[r2SCAN] orthorhombic RuLa3Ca in Pmmm, #47: absorption cross section per particle volume (C_abs/V) for a small sphere immersed in water, 400 to 700 nm = 20 μm²/μm³, absorption cross section per particle volume (C_abs/V) for a small sphere immersed in water, 700 to 1350 nm = 6.1 μm²/μm³
[r2SCAN] Mg5CuAu4 in P4/mmm: absorption cross section per particle volume (C_abs/V) for a small sphere immersed in water, 400 to 700 nm = 8.1 μm²/μm³, absorption cross section per particle volume (C_abs/V) for a small sphere immersed in water, 700 to 1350 nm = 2.2 μm²/μm³
[r2SCAN] Pd6AuIn5 in Immm: absorption cross section per particle volume (C_abs/V) for a small sphere immersed in water, 400 to 700 nm = 32 μm²/μm³, absorption cross section per particle volume (C_abs/V) for a small sphere immersed in water, 700 to 1350 nm = 2.1 μm²/μm³
[r2SCAN] triclinic Zn5Cu2Ir2 in P-1, #2: absorption cross section per particle volume (C_abs/V) for a small sphere immersed in water, 400 to 700 nm = 16 μm²/μm³, absorption cross section per particle volume (C_abs/V) for a small sphere immersed in water, 700 to 1350 nm = 5.0 μm²/μm³
[r2SCAN] rhombohedral RuNi6Ca3B2 in R-3m, #166: absorption cross section per particle volume (C_abs/V) for a small sphere immersed in water, 400 to 700 nm = 20 μm²/μm³, absorption cross section per particle volume (C_abs/V) for a small sphere immersed in water, 700 to 1350 nm = 5.0 μm²/μm³
[r2SCAN] monoclinic Al3GaSr3 in C2/m, #12: absorption cross section per particle volume (C_abs/V) for a small sphere immersed in water, 400 to 700 nm = 19 μm²/μm³, absorption cross section per particle volume (C_abs/V) for a small sphere immersed in water, 700 to 1350 nm = 7.0 μm²/μm³
[r2SCAN] Cu15Al4Ge in P4/mmm: absorption cross section per particle volume (C_abs/V) for a small sphere immersed in water, 400 to 700 nm = 25 μm²/μm³, absorption cross section per particle volume (C_abs/V) for a small sphere immersed in water, 700 to 1350 nm = 1.8 μm²/μm³
[r2SCAN] cubic GaZnYCa in F-43m, #216: absorption cross section per particle volume (C_abs/V) for a small sphere immersed in water, 400 to 700 nm = 13 μm²/μm³, absorption cross section per particle volume (C_abs/V) for a small sphere immersed in water, 700 to 1350 nm = 8.9 μm²/μm³
[r2SCAN] tetragonal AlPd2Sc in P4/mmm, #123: absorption cross section per particle volume (C_abs/V) for a small sphere immersed in water, 400 to 700 nm = 27 μm²/μm³, absorption cross section per particle volume (C_abs/V) for a small sphere immersed in water, 700 to 1350 nm = 5.7 μm²/μm³
[r2SCAN] CaMg2Zn9 in R-3m: absorption cross section per particle volume (C_abs/V) for a small sphere immersed in water, 400 to 700 nm = 8.7 μm²/μm³, absorption cross section per particle volume (C_abs/V) for a small sphere immersed in water, 700 to 1350 nm = 3.3 μm²/μm³
[r2SCAN+U] BaMo2(PO4)3 in R-3c: absorption cross section per particle volume (C_abs/V) for a small sphere immersed in water, 400 to 700 nm = 2.4 μm²/μm³, absorption cross section per particle volume (C_abs/V) for a small sphere immersed in water, 700 to 1350 nm = 1.5 μm²/μm³
[r2SCAN] tetragonal Ga2RhNi in P4/mmm, #123: absorption cross section per particle volume (C_abs/V) for a small sphere immersed in water, 400 to 700 nm = 18 μm²/μm³, absorption cross section per particle volume (C_abs/V) for a small sphere immersed in water, 700 to 1350 nm = 7.4 μm²/μm³
[r2SCAN+rVV10] trigonal Au2AgK3Cl9 in P-3m1, #164: absorption cross section per particle volume (C_abs/V) for a small sphere immersed in water, 400 to 700 nm = 19 μm²/μm³, absorption cross section per particle volume (C_abs/V) for a small sphere immersed in water, 700 to 1350 nm = 42 μm²/μm³
[r2SCAN] cubic ZnCu4Ti in F-43m, #216: absorption cross section per particle volume (C_abs/V) for a small sphere immersed in water, 400 to 700 nm = 14 μm²/μm³, absorption cross section per particle volume (C_abs/V) for a small sphere immersed in water, 700 to 1350 nm = 3.8 μm²/μm³
[r2SCAN] monoclinic GaPdMg2 in P2_1/m, #11: absorption cross section per particle volume (C_abs/V) for a small sphere immersed in water, 400 to 700 nm = 18 μm²/μm³, absorption cross section per particle volume (C_abs/V) for a small sphere immersed in water, 700 to 1350 nm = 3.0 μm²/μm³
[r2SCAN] tetragonal Ga2InSc in P4/mmm, #123: absorption cross section per particle volume (C_abs/V) for a small sphere immersed in water, 400 to 700 nm = 12 μm²/μm³, absorption cross section per particle volume (C_abs/V) for a small sphere immersed in water, 700 to 1350 nm = 3.6 μm²/μm³
[r2SCAN] bcc Cu: absorption cross section per particle volume (C_abs/V) for a small sphere immersed in water, 400 to 700 nm = 27 μm²/μm³, absorption cross section per particle volume (C_abs/V) for a small sphere immersed in water, 700 to 1350 nm = 1.3 μm²/μm³
[r2SCAN] ZnGa15 in P-6m2: absorption cross section per particle volume (C_abs/V) for a small sphere immersed in water, 400 to 700 nm = 3.1 μm²/μm³, absorption cross section per particle volume (C_abs/V) for a small sphere immersed in water, 700 to 1350 nm = 1.0 μm²/μm³
[r2SCAN] tetragonal SnGaIn2Ag in P4/nmm, #129: absorption cross section per particle volume (C_abs/V) for a small sphere immersed in water, 400 to 700 nm = 5.2 μm²/μm³, absorption cross section per particle volume (C_abs/V) for a small sphere immersed in water, 700 to 1350 nm = 1.3 μm²/μm³
[r2SCAN] Ca4Au3Ga in Pmm2: absorption cross section per particle volume (C_abs/V) for a small sphere immersed in water, 400 to 700 nm = 36 μm²/μm³, absorption cross section per particle volume (C_abs/V) for a small sphere immersed in water, 700 to 1350 nm = 6.2 μm²/μm³
[r2SCAN] orthorhombic Zn3Sr2 in Cmce, #64: absorption cross section per particle volume (C_abs/V) for a small sphere immersed in water, 400 to 700 nm = 27 μm²/μm³, absorption cross section per particle volume (C_abs/V) for a small sphere immersed in water, 700 to 1350 nm = 4.5 μm²/μm³
[r2SCAN] orthorhombic GaAuCa2 in Amm2, #38: absorption cross section per particle volume (C_abs/V) for a small sphere immersed in water, 400 to 700 nm = 39 μm²/μm³, absorption cross section per particle volume (C_abs/V) for a small sphere immersed in water, 700 to 1350 nm = 6.0 μm²/μm³
[r2SCAN] Ba2LaPd9 in R-3m: absorption cross section per particle volume (C_abs/V) for a small sphere immersed in water, 400 to 700 nm = 15 μm²/μm³, absorption cross section per particle volume (C_abs/V) for a small sphere immersed in water, 700 to 1350 nm = 4.5 μm²/μm³
[r2SCAN] CaRh6SiAs3 in P-6m2: absorption cross section per particle volume (C_abs/V) for a small sphere immersed in water, 400 to 700 nm = 13 μm²/μm³, absorption cross section per particle volume (C_abs/V) for a small sphere immersed in water, 700 to 1350 nm = 4.8 μm²/μm³
[r2SCAN] orthorhombic CuOsZr3 in Cmcm, #63: absorption cross section per particle volume (C_abs/V) for a small sphere immersed in water, 400 to 700 nm = 14 μm²/μm³, absorption cross section per particle volume (C_abs/V) for a small sphere immersed in water, 700 to 1350 nm = 4.5 μm²/μm³
[r2SCAN] WNiSi in Pnma: absorption cross section per particle volume (C_abs/V) for a small sphere immersed in water, 400 to 700 nm = 12 μm²/μm³, absorption cross section per particle volume (C_abs/V) for a small sphere immersed in water, 700 to 1350 nm = 5.2 μm²/μm³
[r2SCAN] monoclinic InIrLa3 in P2_1/m, #11: absorption cross section per particle volume (C_abs/V) for a small sphere immersed in water, 400 to 700 nm = 18 μm²/μm³, absorption cross section per particle volume (C_abs/V) for a small sphere immersed in water, 700 to 1350 nm = 5.2 μm²/μm³
[r2SCAN] tetragonal Pt6CrTi in P4/mmm, #123: absorption cross section per particle volume (C_abs/V) for a small sphere immersed in water, 400 to 700 nm = 8.7 μm²/μm³, absorption cross section per particle volume (C_abs/V) for a small sphere immersed in water, 700 to 1350 nm = 3.1 μm²/μm³
[r2SCAN+rVV10] monoclinic CrMnS4 in P2/m, #10: absorption cross section per particle volume (C_abs/V) for a small sphere immersed in water, 400 to 700 nm = 13 μm²/μm³, absorption cross section per particle volume (C_abs/V) for a small sphere immersed in water, 700 to 1350 nm = 8.4 μm²/μm³
[r2SCAN] monoclinic Pd2BaSi2 in C2/m, #12: absorption cross section per particle volume (C_abs/V) for a small sphere immersed in water, 400 to 700 nm = 22 μm²/μm³, absorption cross section per particle volume (C_abs/V) for a small sphere immersed in water, 700 to 1350 nm = 8.1 μm²/μm³
[r2SCAN] Ba3Sn2Ge4 in C2/m: absorption cross section per particle volume (C_abs/V) for a small sphere immersed in water, 400 to 700 nm = 11 μm²/μm³, absorption cross section per particle volume (C_abs/V) for a small sphere immersed in water, 700 to 1350 nm = 3.1 μm²/μm³
[r2SCAN] tetragonal Ni9Cr2Ge in P4/mmm, #123: absorption cross section per particle volume (C_abs/V) for a small sphere immersed in water, 400 to 700 nm = 12 μm²/μm³, absorption cross section per particle volume (C_abs/V) for a small sphere immersed in water, 700 to 1350 nm = 3.3 μm²/μm³